DFT results

At the r²SCAN level, tetragonal BiGe2La5 (I4/mcm) (remark: metallic, and in good metals electrons carry most of the heat) shows a ratio of bulk modulus to shear modulus of 1.83, a compressional wave velocity of 3.49 km/s, a transverse sound velocity of 1.96 km/s, an average sound velocity of 2.18 km/s, a Θ_D of 205 K and a theoretical minimum κ_L of 0.41 W/m-K.

According to r²SCAN, tetragonal Ir2SrTiZr (I-4m2) (remark: metallic, and in good metals electrons carry most of the heat) has a ratio of bulk modulus to shear modulus of 4.26, a compressional wave velocity of 4.12 km/s, a transverse sound velocity of 1.74 km/s, an average sound velocity of 1.97 km/s, a Θ_D of 210 K and a theoretical minimum κ_L of 0.54 W/m-K.

According to r2SCAN+rVV10, BaAs2Te2Se6 (P-1) has a ratio of bulk modulus to shear modulus of 2.38, a compressional wave velocity of 2.63 km/s, a transverse sound velocity of 1.36 km/s, an average sound velocity of 1.53 km/s, a Θ_D of 146 K and a theoretical minimum κ_L of 0.31 W/m-K.

At the r²SCAN level, TiS (P-6m2) (remark: metallic, and in good metals electrons carry most of the heat) shows a ratio of bulk modulus to shear modulus of 1.40, a compressional wave velocity of 8.08 km/s, a transverse sound velocity of 4.89 km/s, an average sound velocity of 5.40 km/s, a Θ_D of 654 K and a theoretical minimum κ_L of 1.6 W/m-K.